{"compound": "GaB₂NSb₂", "space_group": "#156", "method": "DFT-r2SCAN", "volume per atom [Å^3/atom]": 16.3}
{"compound": "Mn₂FeCoP₂", "space_group": "#26", "method": "DFT-r2SCAN", "volume per atom [Å^3/atom]": 11.7}